Simulation summary

| Crystal | Symmetry | Theory | Result |
|---|---|---|---|
| Sn4Se3S5 | Cm, #8 | MACE-MPA-0+D3(BJ) (machine-learned potential) | unit-cell volume 561.5 Å³; number of formula units Z 2 |
| Al3As2N | Cmc2_1, #36 | r2SCAN+rVV10 | volume of the unit cell (Z = 4) 420.0 Å³ |
| AuCl3 | P2_1/c, #14 | r2SCAN+D3(BJ) | cell volume V (16 atoms) 414.2 Å³ |
| Tl2DyCuTe3 | R3m | r2SCAN | conventional cell volume (hexagonal axes) 668.9 Å³; number of formula units Z 3 |
| Sr2AlSbO5 | Pc, #7 | r2SCAN | unit cell volume (Z = 2) 287.6 Å³ |
| Pb4Hf2ZrNbO12 | I4/mmm | PBE | unit-cell volume (Z = 2) 569.9 Å³ |
| La8As3NS3 | R-3m | r2SCAN+rVV10 | cell volume (hexagonal axes, Z = 3) 1260 Å³; volume per atom 28.01 Å³ |
| Co3CuAl4 | P4/mmm | PBEsol | volume of the conventional unit cell 93.09 Å³; number of formula units Z 1; volume per atom 11.64 Å³ |